formula & space group & functional & volume [Å³/atom] \\
\hline
LuAgS$_{2}$ & I4$_{1}$/amd, #141 & r2SCAN+rVV10 & 20.6 \\